Computed values

Calculations on triclinic N2H6B2F8 (P-1) with r²SCAN+rVV10 yield a shear modulus of 14.2 GPa, a Young's modulus of 37.4 GPa, a Poisson ratio of 0.32, a density of 2.27 g/cm³, a hydrostatic bulk modulus of 31.6 GPa and a universal anisotropy index of 2.5.

Calculations on electrons in AgSnAsTe3 (P21/m) with HSE06 + spin-orbit coupling yield a Seebeck coefficient at 300 K (doping 1e+18 per cm³) of -500 μV/K, a Seebeck coefficient at 300 K (doping 1e+19 per cm³) of -308 μV/K, a Seebeck coefficient at 300 K (doping 1e+20 per cm³) of -140 μV/K and a Seebeck coefficient at 300 K (doping 1e+21 per cm³) of -35 μV/K.

Calculations on US2Cl2 (C2/m) with r²SCAN+rVV10 yield a hole mass (at 6° from a) of 39 m_e.

With DFT-HSE06, we obtain for monoclinic Cd2ZnSe3 (cadmium zinc selenide) (Cc) a highest zone-centre vibration of the computed cell of 204.3 cm⁻¹.

With PET-OMat-S (machine-learned potential), we obtain for tetragonal Zn-Au-Al compound ZnAu2Al (P4/mmm) (remark: doubtful: it relaxed to a cell whose proportions differ from the given one's by over 8%) a shear modulus (Hill average) of 9.48 GPa, a Young's modulus (Hill average) of 27.64 GPa, an elastic constant C11 of 115.6 GPa, an elastic constant C12 of 113.0 GPa, an elastic constant C13 of 108.8 GPa and an elastic constant C33 of 110.1 GPa.

Calculations on orthorhombic Ga2Se3 (130) with r²SCAN+rVV10 yield a surface energy of 0.48 J/m².

Calculations on tetragonal CaPdCuSi2 (calcium palladium copper silicide) (I-4m2) with DFT-r2SCAN (remark: metallic, and in good metals electrons carry most of the heat) yield a bulk over shear modulus of 2.11, a longitudinal sound speed of 5.81 km/s, a transverse sound speed of 3.13 km/s, a mean sound speed of 3.49 km/s, a Debye temperature of 406 K and a minimum lattice thermal conductivity of 1.0 W/(m K).

Calculations on hexagonal La-Pt-Ga compound La2Pt3Ga6 (P-62m) with DFT-r2SCAN yield a bulk modulus of 102 GPa.

With r²SCAN+D3(BJ)+SOC, we obtain for hexagonal ScI3 (scandium iodide) (P6_3/m) (started as P63) an energy relative to the P63/m structure of 0.00 meV/atom.

Calculations on rhombohedral Bi2Ge2Te5 (R3m) (at 300 K) with r²SCAN+rVV10 yield a frequency below which heat is carried (50%) of 35 cm-1 and a frequency below which heat is carried (90%) of 79 cm-1.

With DFT-r2SCAN, we obtain for orthorhombic Fe-Pt compound FePt (Pmma) a resistivity times mean free path along worst axis of 12.5 ×10⁻¹⁶ Ω m² and a spin polarisation of current of 57 %.

With HSEsol, we obtain for tetragonal Ag2GaAlS4 (silver gallium aluminum sulfide) (I-4) a formation energy of -0.77 eV per atom.

With DFT-PBEsol, we obtain for hexagonal Ca-Ag-Sn compound CaAg2Sn3 (P6/mmm) a formation energy of -0.17 eV per atom.

With r²SCAN with HSE06 band edges, we obtain for GaSb(110) covered by TiSi2 (remark: this method failed a lab check: a barrier's change between two contacts on one III–V crystal; this method failed a lab check: a barrier's change between two nitrides or other such compounds on Si or Ge) an electron barrier of 0.332 eV and a hole barrier of 0.206 eV.

Calculations on orthorhombic TaSe2 (tantalum selenide) (Fmm2) with r²SCAN+rVV10 yield an electrons per atom (filled shells, Ta 5d) of 3.9, an electrons per atom (filled shells, Se 4p) of 4.3 and a band centre from the valence band top (filled shells, Se 4p) of -3.00 eV.

With r²SCAN+rVV10, we obtain for Cs2HgZn2SiTe6 (C2/c) (temperature: 300) a lattice thermal conductivity along c at 300 K by the Boltzmann equation in r2SCAN of 0.24 W/(m K).

Calculations on tetragonal Ba2RuRhGe2 (barium ruthenium rhodium germanide) (P-4m2) with r²SCAN+rVV10 yield a computed band gap of 0.00 eV.

With DFT-r2SCAN, we obtain for ullmannite-type PdSbS a formation energy of -0.45 eV per atom.

Calculations on modified pyrochlore Fe2RbF6 (at 300 K) with r²SCAN+U yield a lattice thermal conductivity (a) of 1.1 W/(m K), a lattice thermal conductivity (b) of 1.5 W/(m K) and a lattice thermal conductivity (c) of 1.1 W/(m K).

With DFT-PBEsol, we obtain for tetragonal Mg-Ni-Al compound MgNi2Al (P4/mmm) a bulk modulus of 122 GPa.

With PBE0, we obtain for Al on Si's site next to Al on Si's site in HfSiO4 (I41/amd) a transition level above valence band (0/-2) of 1.58 eV.

With r²SCAN+rVV10, we obtain for Rb2CoPd2S4 (Fmmm) a hole mass (along a) of 10 m_e and a hole mass (along c) of 45 m_e.

With DFT-r2SCAN, we obtain for hexagonal Hf-Zr-Ni-Ga compound HfZrNi4Ga2 (P-6m2) a plasma frequency of 4.42 eV, a rms Fermi velocity of 4.18 ×10⁵ m/s, a resistivity times mean free path of 11.3 ×10⁻¹⁶ Ω m², a lowest plasma frequency of 3.51 eV, a highest plasma frequency of 4.81 eV and a resistivity times mean free path along best axis of 9.79 ×10⁻¹⁶ Ω m².

Calculations on ScZrRuZn (F-43m) with DFT-HSE06 yield a computed band gap of 0.00 eV.

Calculations on cubic Mg-Pd-Sn compound MgPdSn (F-43m) with PBEsol + spin-orbit coupling yield a highest phonon energy of 30 meV.

With DFT-HSE06, we obtain for monoclinic Na2Mn2PaTe6 (sodium manganese protactinium telluride) (C2/m) a computed gap of one spin of 2.03 eV.

With DFT-r2SCAN, we obtain for hexagonal Lu-Fe-Sn compound LuFe6Sn6 (P6/mmm) a mean Bader charge (Lu) of 1.50 e, a mean Bader charge (Fe) of 0.01 e and a mean Bader charge (Sn) of -0.26 e.

Calculations on rhombohedral BaC2 (barium carbide) (R-3m) with DFT-r2SCAN yield an electronic permittivity by r2SCAN of 4.32.

With DFT-r2SCAN, we obtain for chalcopyrite FeCuS2 a mean spins with what they induce (Fe) of 4.21 μB.

Calculations on tetragonal Ti-Fe-Rh compound Ti2FeRh9 (P4/mmm) with DFT-r2SCAN yield a magnetic moment of 0.27 μB per atom.

With DFT-HSE06, we obtain for orthorhombic Al2SnO5 (aluminum tin oxide) (Cmcm) an electronic permittivity of 3.16, a refractive index of 1.78, a birefringence of 0.088, a reflectance below the gap of 0.078 and an electronic polarisability of 8.75 Å³ per formula unit.

With DFT-r2SCAN, we obtain for rhombohedral CaIrO3 (calcium iridium oxide) (R-3c) a colour CIELAB (L*) of 60, a colour CIELAB (a*) of -1, a colour CIELAB (b*) of -8 and a colour CIELAB (C*) of 8.